* Al2 Ga1 Ir2 La2 (C2/m, #12): PET-OMAD-S (machine-learned potential) unit cell volume 284.6 Å³, number of atoms in the cell 14
* Cl6 Cr1 Li3 (C2/m, #12): r2SCAN+U unit cell volume 399.6 Å³, number of atoms in the cell 20
* As1 Cs1 Li4 P1 Rb1 (Pmm2, #25): r²SCAN unit cell volume (8 atoms) 201.8 Å³
* Fe3 Mn1 N4 (Pc, #7): r²SCAN unit cell volume (16 atoms) 149.7 Å³